Calculations on Ti3O4 (space group No. 139) with r2SCAN yield a shear modulus μ of 121 GPa and a Young's modulus of 310 GPa.
Calculations on Sc3Te2S2 (space group No. 12) with r2SCAN yield a shear modulus μ of 37.1 GPa, a Young's modulus of 92.3 GPa, a transverse contraction ratio of 0.25, a D_calc of 4.52 g cm⁻³, a bulk modulus (K) of 60.2 GPa and a universal anisotropy of 0.66.
Calculations on La6Ge2SbSe3 (space group No. 12) with r2SCAN+rVV10 yield a shear modulus μ of 37.8 GPa, a Young's modulus of 94.9 GPa, a transverse contraction ratio of 0.25, a D_calc of 6.10 g cm⁻³, a bulk modulus (K) of 64.2 GPa and a universal anisotropy of 1.2.
With r2SCAN+rVV10, we obtain for ScTe (space group No. 129) a shear modulus μ of 34.4 GPa, a Young's modulus of 86.6 GPa, a transverse contraction ratio of 0.26, a D_calc of 5.71 g cm⁻³, a bulk modulus (K) of 56.2 GPa and a universal anisotropy of 1.4. When ScTe (hexagonal, P63/mmc) is measured, the density is 5.65 g/cm³ (298 K).
Calculations on Ba2GaPS5 (space group Pnma) (no spin) with r2SCAN+rVV10 yield a shear modulus μ of 17.8 GPa and a Young's modulus of 45 GPa.
Calculations on AgSnSb (space group No. 216) with r2SCAN+rVV10 yield a shear modulus μ of 5.6 GPa, a Young's modulus of 16.3 GPa, a transverse contraction ratio of 0.46, a D_calc of 7.46 g cm⁻³, a bulk modulus (K) of 64.0 GPa and a universal anisotropy of 11.
With r2SCAN, we obtain for CaYNi4P4 (space group No. 123) a shear modulus μ of 86.4 GPa, a Young's modulus of 215 GPa, a transverse contraction ratio of 0.24, a D_calc of 5.79 g cm⁻³, a bulk modulus (K) of 140 GPa and a universal anisotropy of 0.27.
With r2SCAN, we obtain for CeVOTe2 (space group No. 12) a shear modulus μ of 34.0 GPa, a Young's modulus of 86.7 GPa, a transverse contraction ratio of 0.27, a D_calc of 6.79 g cm⁻³, a bulk modulus (K) of 61.5 GPa and a universal anisotropy of 0.84.